Simulation summary

Crystal	Symmetry	Method	Volume of the unit cell [Å³]	Number of atoms in the cell	Volume per atom [Å³]
monoclinic Ga$_5$IrSi$_3$O$_{15}$	P2$_1$/m, monoclinic	HSEsol	538.6	48	11.22